Calculated properties

- Li$_2$HgBr$_4$ (lithium mercury bromide) (I-4): r2SCAN+rVV10 rms displacement at 298 K (Li, c) 0.201 Å, rms displacement at 298 K (Li, perpendicular to c) 0.207 Å, rms displacement at 298 K (Hg, c) 0.215 Å, rms displacement at 298 K (Hg, perpendicular to c) 0.206 Å, rms displacement at 298 K (Br, c) 0.184 Å, rms displacement at 298 K (Br, perpendicular to c) 0.189 Å
- BaMg2Ga2N4 (Cm): r²SCAN rms displacement at 298 K (Ga, a) 0.065 Å, rms displacement at 298 K (Ga, b) 0.063 Å, rms displacement at 298 K (Ga, c) 0.062 Å, rms displacement at 298 K (N, a) 0.073 Å, rms displacement at 298 K (N, b) 0.068 Å, rms displacement at 298 K (N, c) 0.074 Å
- MgNiMn3O8 (R-3m): r2SCAN+U rms displacement at 298 K (Mg, c) 0.105 Å, rms displacement at 298 K (Mg, perpendicular to c) 0.061 Å, rms displacement at 298 K (Ni, c) 0.061 Å, rms displacement at 298 K (Ni, perpendicular to c) 0.072 Å, rms displacement at 298 K (Mn, c) 0.069 Å, rms displacement at 298 K (Mn, perpendicular to c) 0.051 Å
- intermetallic BaMg$_2$ (P6$_3$/mmc): r²SCAN rms displacement at 298 K (Ba, c) 0.139 Å, rms displacement at 298 K (Ba, perpendicular to c) 0.136 Å, rms displacement at 298 K (Mg, c) 0.130 Å, rms displacement at 298 K (Mg, perpendicular to c) 0.145 Å
- SrYO$_4$B (Pnma): r²SCAN rms displacement at 298 K (B, a) 0.074 Å, rms displacement at 298 K (B, b) 0.082 Å, rms displacement at 298 K (B, c) 0.076 Å, rms displacement at 298 K (O, a) 0.081 Å, rms displacement at 298 K (O, b) 0.100 Å, rms displacement at 298 K (O, c) 0.088 Å
- Ca2Hf3O8 (C2/m): r²SCAN rms displacement at 298 K (Ca, a) 0.076 Å, rms displacement at 298 K (Ca, b) 0.080 Å, rms displacement at 298 K (Ca, c) 0.085 Å, rms displacement at 298 K (Hf, a) 0.074 Å, rms displacement at 298 K (Hf, b) 0.063 Å, rms displacement at 298 K (Hf, c) 0.063 Å
- Ag3NbTe2Se2 (Cmm2): r2SCAN+rVV10 rms displacement at 298 K (Ag, a) 0.166 Å, rms displacement at 298 K (Ag, b) 0.169 Å, rms displacement at 298 K (Ag, c) 0.171 Å, rms displacement at 298 K (Nb, a) 0.107 Å, rms displacement at 298 K (Nb, b) 0.108 Å, rms displacement at 298 K (Nb, c) 0.111 Å
- CoSn$_2$O$_5$ (cobalt tin oxide) (Cmcm): r2SCAN+U rms displacement at 298 K (O, a) 0.105 Å, rms displacement at 298 K (O, b) 0.076 Å, rms displacement at 298 K (O, c) 0.078 Å
- Ba$_2$PtSe (barium platinum selenide) (R-3m): r2SCAN+rVV10 rms displacement at 298 K (Ba, c) 0.110 Å, rms displacement at 298 K (Ba, perpendicular to c) 0.111 Å, rms displacement at 298 K (Pt, c) 0.120 Å, rms displacement at 298 K (Pt, perpendicular to c) 0.127 Å, rms displacement at 298 K (Se, c) 0.112 Å, rms displacement at 298 K (Se, perpendicular to c) 0.111 Å
- SrPdP$_2$O$_8$ (C2/c): r²SCAN rms displacement at 298 K (Sr, a) 0.091 Å, rms displacement at 298 K (Sr, b) 0.098 Å, rms displacement at 298 K (Sr, c) 0.100 Å, rms displacement at 298 K (Pd, a) 0.067 Å, rms displacement at 298 K (Pd, b) 0.056 Å, rms displacement at 298 K (Pd, c) 0.065 Å
- K$_2$Mn(SO$_4$)$_2$·2H$_2$O (P-1): r2SCAN+U rms displacement at 298 K (O, a) 0.134 Å, rms displacement at 298 K (O, b) 0.139 Å, rms displacement at 298 K (O, c) 0.130 Å
- Mg$_3$HgS$_4$ (magnesium mercury sulfide) (Pmn2$_1$): r²SCAN rms displacement at 298 K (S, a) 0.111 Å, rms displacement at 298 K (S, b) 0.113 Å, rms displacement at 298 K (S, c) 0.116 Å
- Rb$_3$BP$_2$ (C2/c): r2SCAN+rVV10 rms displacement at 298 K (Rb, a) 0.182 Å, rms displacement at 298 K (Rb, b) 0.163 Å, rms displacement at 298 K (Rb, c) 0.170 Å, rms displacement at 298 K (B, a) 0.134 Å, rms displacement at 298 K (B, b) 0.135 Å, rms displacement at 298 K (B, c) 0.131 Å
- GdRuO4 (C2/c): r²SCAN rms displacement at 298 K (Gd, a) 0.065 Å, rms displacement at 298 K (Gd, b) 0.066 Å, rms displacement at 298 K (Gd, c) 0.069 Å, rms displacement at 298 K (Ru, a) 0.055 Å, rms displacement at 298 K (Ru, b) 0.058 Å, rms displacement at 298 K (Ru, c) 0.051 Å
- SrCaTi$_2$O$_6$ (strontium calcium titanium oxide) (Pmc2$_1$): r²SCAN rms displacement at 298 K (Ti, a) 0.072 Å, rms displacement at 298 K (Ti, b) 0.064 Å, rms displacement at 298 K (Ti, c) 0.062 Å, rms displacement at 298 K (O, a) 0.083 Å, rms displacement at 298 K (O, b) 0.082 Å, rms displacement at 298 K (O, c) 0.085 Å
- ZnMnGa$_4$Se$_8$ (zinc manganese gallium selenide) (C2): r2SCAN+rVV10 rms displacement at 298 K (Zn, a) 0.113 Å, rms displacement at 298 K (Zn, b) 0.118 Å, rms displacement at 298 K (Zn, c) 0.112 Å, rms displacement at 298 K (Mn, a) 0.115 Å, rms displacement at 298 K (Mn, b) 0.124 Å, rms displacement at 298 K (Mn, c) 0.113 Å